Calculated properties

Ba₂Hf₂Bi₃Br₃ in P-6m2, No. 187 was studied in PET-OMat-S (machine-learned potential), where its unit cell volume equals 341.3 Å³ and its number of formula units Z equals 1.
SnI2O6F2 in P21 was studied in HSE06+D3, where its unit cell volume equals 328.0 Å³ and its number of atoms in the cell equals 22.